DFT results

At the r2SCAN+D3(BJ) level, C$_5$H$_5$Br$_2$N (Pca2$_1$, #29) shows a unit-cell volume (52 atoms) of 678.6 Å³ and a volume per atom of 13.05 Å³.